DFT results

r2SCAN with HSE06's shift gives BC glass (atomic ratio B:C = 60:40, 1.971 g/cm3) (remark: a learned potential made the glass; this method failed a lab check: refractive index) a refractive index (633 nm) of 2.885. r2SCAN with HSE06's shift predicts that ZnGaSnOx glass (Zn:Ga:Sn = 70:16:14) (remark: a learned potential made the glass) has a refractive index (633 nm) of 2.030. r2SCAN with HSE06's shift predicts that In-Zn-O glass (cation ratio In:Zn = 88:12) (remark: a learned potential made the glass) has a refractive index (633 nm) of 2.181. r2SCAN with HSE06's shift predicts that amorphous Sn56Ga32Al12 oxide (remark: a learned potential made the glass) has a refractive index (633 nm) of 1.996. r2SCAN with HSE06's shift predicts that Si–N–O glass (82 at.% Si, 12 at.% N and 6 at.% O, 2.374 g/cm3) (remark: a learned potential made the glass; this method failed a lab check: refractive index) has a refractive index (633 nm) of 3.694. r2SCAN with HSE06's shift gives InGaSiOx glass (In:Ga:Si = 82:9:9) (remark: a learned potential made the glass) a refractive index (633 nm) of 2.052. r2SCAN with HSE06's shift predicts that Si0.545N0.455:H glass (23 at.% H, 2.465 g/cm3) (remark: a learned potential made the glass; this method failed a lab check: refractive index) has a refractive index (633 nm) of 2.395.